DFT results

DFT-HSE06 run on FrAt in Pm-3m finished: computed Eg = 3.40 eV
DFT-r2SCAN run on La2MgRh3Sn4 in P-4m2 finished: computed Eg = 0.00 eV
DFT-HSE06 run on LiFe2Br8 in P-1 finished: computed Eg = 1.31 eV
DFT-HSE06 run on C8H9F2N3O4 in P2_1 finished: computed Eg = 4.50 eV
optB86b-vdW run on 3R-CuInO2, +1% uniaxial strain along [0001] finished: computed Eg = 0.37 eV
DFT-HSE06 run on LiCuAg3Zn4 in Imm2, +1.5% biaxial strain in the (010) plane finished: computed Eg = 0.00 eV
DFT-HSE06 run on CdPtSn in F-43m finished: computed Eg = 0.00 eV
HISS run on Rb4IBr3F4 in Amm2 finished: computed Eg = 3.89 eV
DFT-r2SCAN run on CaLaAl in P6_3/mmc finished: computed Eg = 0.00 eV
DFT-HSE06 run on MgNiSi2O6 in C2/c finished: computed Eg = 5.90 eV
DFT-HSE06 run on (AsxNi1−x)2Se3 (x = 0.9585) in P2_1/c, chemically disordered alloy finished: computed Eg = 0.67 eV
DSH run on LuFCl2 in C2/c, at 4 GPa finished: computed Eg = 7.98 eV
DFT-HSE06 run on ordered AgAlSe1.5S0.5 in C2 finished: computed Eg = 2.50 eV
DFT-HSE06 run on MgCuInTe3 in Cm finished: computed Eg = 1.37 eV
DFT-r2SCAN run on ZnTiSb2O6 in Pm finished: computed Eg = 3.00 eV
DFT-r2SCAN run on Be2CdZn2S5 in R3m, at 8 GPa finished: computed Eg = 2.64 eV